Simulation summary

r²SCAN gives SrNi2Si2 in Cmcm a bulk modulus of 70 GPa.
r²SCAN predicts that Mn2GaPaO6 in No. 146 has a bulk modulus of 137 GPa.
PET-OMat-S (machine-learned potential) gives Ba6Te2S3Se in C2 a bulk modulus of 34 GPa.
r²SCAN predicts that ZrTi2Ni9 in R-3m has a bulk modulus of 204 GPa.
Experiment gives Al2SiO5 (P-1) a bulk modulus of 193 GPa (kyanite, with K' = 4). r²SCAN predicts that kyanite (Al2SiO5) in P-1 has a bulk modulus of 192 GPa.
r²SCAN gives Co3Al2B2 in Cmmm a bulk modulus of 206 GPa.
r²SCAN gives ordered LaRh2As0.5P1.5 in No. 115 a bulk modulus of 148 GPa.
r²SCAN gives Fe11Co2Rh3 in Pm-3m a bulk modulus of 203 GPa.